Computed values

Within PBEsol, In2GaN3 (indium gallium nitride) in #156 is found to have a cell volume V (Z = 1) of 84.33 Å³ and a volume per atom of 14.06 Å³.
CaCrF5 (calcium chromium fluoride) in #15 was studied in r2SCAN+U, where its cell volume V equals 395.6 Å³ and its number of formula units Z equals 4.
ZnGdCsTeSe2 in #63 was studied in r2SCAN+rVV10, where its cell volume V equals 799.9 Å³, its number of atoms in the cell equals 24 and its volume per atom equals 33.33 Å³.
Within PBE, PtNi3Si4 (platinum nickel silicide) in #146 is found to have a unit-cell volume (hexagonal axes, Z = 3) of 298.3 Å³.
Pd5Ag in P4/mmm was studied in PBEsol, where its unit-cell volume (Z = 1) equals 89.23 Å³.
CaPd2Bi3 intermetallic in #26 was studied in r2SCAN+rVV10, where its volume of the unit cell equals 289.4 Å³ and its number of atoms in the cell equals 12.
ordered MgSn0.5Ge0.5O3 in #146 was studied in MACE-MPA-0 (machine-learned potential), where its unit-cell volume (hexagonal axes, 30 atoms) equals 320.6 Å³.
Within HSE06, TiVO2 (titanium vanadium oxide) in #194 is found to have a conventional cell volume of 77.44 Å³, a number of formula units Z of 2 and a volume per atom of 9.680 Å³.
Within r2SCAN, Nb2Ni5Cu in Pmm2 is found to have a unit cell volume (8 atoms) of 97.68 Å³.
AgPb intermetallic in #221 was studied in r2SCAN, where its unit cell volume (2 atoms) equals 47.38 Å³.
Within PBEsol, HfTa2C2 (hafnium tantalum carbide) in #71 is found to have a conventional cell volume of 134.5 Å³ and a number of atoms in the cell of 10.
AuScZn2 intermetallic in #225 was studied in revPBE, where its cell volume equals 269.6 Å³, its number of formula units Z equals 4 and its volume per atom equals 16.85 Å³.
Within r2SCAN+rVV10, ZrSn2Se4 (zirconium tin selenide) in #55 is found to have a unit cell volume (14 atoms) of 399.0 Å³.
stannic fluoride in #217 was studied in rVV10 (remark: doubtful: two programs disagree under rVV10), where its unit-cell volume (10 atoms) equals 138.4 Å³ and its volume per atom equals 13.84 Å³.
Na2Tl3GaO4 (sodium thallium gallium oxide) in #1 was studied in r2SCAN, where its unit-cell volume (10 atoms) equals 192.2 Å³.
Within r2SCAN+D3(BJ)-ATM, YZrZn6 intermetallic in #187 is found to have a cell volume V (8 atoms) of 134.5 Å³.
Within LDA, ThCr2Si2-type Ir2YSi2 is found to have a unit cell volume (10 atoms) of 158.5 Å³.
ZrNb2N3 (zirconium niobium nitride) in #129 was studied in HSE06, where its volume of the unit cell equals 131.9 Å³ and its number of formula units Z equals 2.
Within PBE, fluorite-type cobalt disilicide is found to have a unit cell volume of 155.0 Å³ and a number of formula units Z of 4.
Cs3KV4N8 (cesium potassium vanadium nitride) in #115 was studied in HSE06, where its unit cell volume equals 280.9 Å³, its number of formula units Z equals 1 and its volume per atom equals 17.56 Å³.
ordered Sr0.5Ca2.5Mg in #71 was studied in r2SCAN, where its conventional cell volume (16 atoms) equals 638.2 Å³.
Within PBEsol, indium metal in #229 is found to have a unit cell volume (2 atoms) of 50.87 Å³ and a volume per atom of 25.44 Å³.
WGe2 in P6222 was studied in MS-PBEl, where its unit cell volume (Z = 3) equals 135.1 Å³.
Within rVV10, ordered LiAlS1.5Se0.5 in #5 is found to have a unit cell volume (16 atoms) of 333.0 Å³.